Simulation summary

K3CoCl5 [I4/mcm] by HSE06 → sizes of the largest moments within atomic spheres (Co) 2.58 μB
Ba₆Mg₇F₂₆ (barium magnesium fluoride) [Immm], (011) slab, BaF₂ termination above F, BaF₂ and Mg and, on the other side, F termination above Mg by r²SCAN → mean surface energy 0.77 J/m², filled surface states above valence top 0.57 eV, mean tensile surface stress averaged over directions -0.3 N/m
Zr2Rh3Sn2 [R3m] by r²SCAN (remark: metallic, and in good metals electrons carry most of the heat) → bulk over shear modulus 3.12, longitudinal sound speed 5.01 km/s, transverse sound speed 2.37 km/s, mean sound speed 2.67 km/s, Debye temperature 299 K, minimum lattice thermal conductivity 0.77 W/(m K)
Ag₃CoC₆N₆ [P3̄1m], conduction-band electrons by r2SCAN with spin–orbit coupling → Seebeck coefficient at 900 K (doping 1e+18 per cm³) -782 μV/K, Seebeck coefficient at 900 K (doping 1e+19 per cm³) -584 μV/K, Seebeck coefficient at 900 K (doping 1e+20 per cm³) -385 μV/K, Seebeck coefficient at 900 K (doping 1e+21 per cm³) -187 μV/K
La₂Y₂Pt₃ intermetallic [I2₁3] by r²SCAN (remark: elastically unstable) → elastic constant (C11) 113 GPa, elastic constant (C12) 54.4 GPa, elastic constant (C44) -0.7 GPa
Ca₃Al₂P₄ (calcium aluminum phosphide) [C2/c], point defect Al_Ca, on the 4e position, fractional coordinates 0, 0.1, 0.25 by DD-RSH-CAM → transition level above valence band (+1/0) 1.37 eV, transition level below conduction band (+1/0) 0.75 eV, transition level above valence band (0/-1) 1.62 eV, transition level below conduction band (0/-1) 0.51 eV
low quartz (SiO₂), Liᵢ–Mg_Si by PBE0 → transition level above valence band (+1/0) 1.53 eV, transition level above valence band (0/-1) 2.39 eV
Fe2InSnO6 [P1] by r2SCAN+U → effective density of valence states at 300 K 1.3e+21 per cm³, distance to the next valence band of its spin 1.70 eV, distance to the valence top of the other spin 1.02 eV
Tl5AtCl4 [C2/m] by r2SCAN+rVV10 → mean electron effective mass 0.33 m_e
La6NiGa2 [P-62m], (10-10) surface, ending in half a plane of La2Ni over La by r²SCAN → tensile surface stress averaged over directions 0.6 N/m
MgS₅Cl₄ [P1] by r2SCAN+U, scaled to measurement → energy of Mn²⁺'s emission from r2SCAN+U 2.28 eV
AgPdO2 [I4122] by HSE06 → theoretical band gap 1.31 eV
Sr2CuCl6 [P21/c] by r2SCAN+rVV10 → formation energy -2.22 eV/atom
half-Heusler HfNiSn [F-43m] by r2SCANh → formation energy -0.72 eV/atom
La₂Se₂S [Cmc2₁] by r2SCAN+rVV10 → elastic constant (C11) 108 GPa, elastic constant (C12) 41.3 GPa, elastic constant (C13) 53.0 GPa, elastic constant (C22) 97.8 GPa, elastic constant (C23) 42.0 GPa, elastic constant (C33) 76.3 GPa
Ca₀.₂₅Sr₀.₇₅MoO₄ [I4₁/a], statistically disordered mixed crystal by r²SCAN → formation energy -2.76 eV/atom
Sr₃Ga₄ intermetallic [Immm], (013) slab, a half layer of Sr termination above Ga by r²SCAN → tensile surface stress averaged over directions -0.1 N/m
BeZn4SeTe4 [Imm2], +1.5% biaxial strain in the (001) plane by r²SCAN → lowest optical phonon at the zone centre (negative if imaginary) 49.42 cm⁻¹, mean electronic relative permittivity 7.447, long-wavelength refractive index (mean over directions) 2.729
MnCuZnGa intermetallic [Pmmm] by r²SCAN → mean Bader basin volume (Mn) 12.1 Å³, mean Bader basin volume (Cu) 13.5 Å³, mean Bader basin volume (Zn) 13.2 Å³, mean Bader basin volume (Ga) 15.0 Å³
GaTi₃N₂ (gallium titanium nitride) [P6₃/mmc], (101̄0) slab, slab: large by r²SCAN → adsorption energy of H by r2SCAN -0.59 eV, adsorption energy of OH by r2SCAN -1.754 eV, adsorption energy of H less that of OH by r2SCAN 1.16 eV
ordered Cd₀.₂₅Hg₀.₅Zn₀.₂₅Te [P4̄m2], biaxially strained by -1% in the (110) plane by PBEsol → energy relative to the unstrained cell 0.810 meV/atom, mean in-plane stress, positive in tension -0.424 GPa
PtSi₃As₂ [P1] by r2SCAN shifted to the HSE06 gap → refractive index at 589 nm (at 43° from c) 4.86, refractive index at 589 nm (at 27° from a) 4.95, refractive index at 589 nm (at 29° from b) 5.31
AgMnO3 [Cmmm] by r2SCAN+U → formation energy -1.15 eV/atom
Sr₄Hf₃SnO₁₂ (strontium hafnium tin oxide) [P1̄] by r²SCAN → rms displacement at 298 K (Sn, a) 0.052 Å, rms displacement at 298 K (Sn, b) 0.052 Å, rms displacement at 298 K (Sn, c) 0.052 Å, rms displacement at 298 K (O, a) 0.084 Å, rms displacement at 298 K (O, b) 0.090 Å, rms displacement at 298 K (O, c) 0.087 Å
HfW₃B₄ (hafnium tungsten boride) [Pmm2] by GAM → density of states within about 0.2 eV of the Fermi level 0.325 states/eV per atom
Sr₄Pt₃Ag intermetallic [Pmm2] by r²SCAN (remark: metallic, and in good metals electrons carry most of the heat) → bulk over shear modulus 2.14, longitudinal sound speed 3.20 km/s, transverse sound speed 1.72 km/s, mean sound speed 1.92 km/s, Debye temperature 189 K, minimum lattice thermal conductivity 0.41 W/(m K)
Ba2CaZnC4O12 [Pm] by HSE06 → theoretical band gap 5.68 eV
Mn2Fe [C2/c], (110) surface, ending in Mn over Mn and Fe by r²SCAN → moment within spheres of topmost atoms (Mn) 3.98 μB, moment within spheres of topmost atoms (Fe) 2.50 μB
Ca₂AlNbO₆ (calcium aluminum niobium oxide) [I4/m] by MACE-MPA-0 (machine-learned potential) → lowest optical phonon at the zone centre (negative if imaginary) -120.8 cm⁻¹
KIrSe2 [R-3m], (11-20) surface, 11.6 Å film by PBEsol → surface ionization energy 3.60 eV
α-V₂Zn₂O₇, O 1s core level, reference: IrO2, in space group 136 by r²SCAN → binding energy from the valence band top 528.33 eV, binding energy shift -1.67 eV, initial state part of the shift -2.91 eV, screening part of the shift 1.24 eV
Ag₂CrSi (silver chromium silicide) [P4mm] by r²SCAN → formation energy -0.07 eV/atom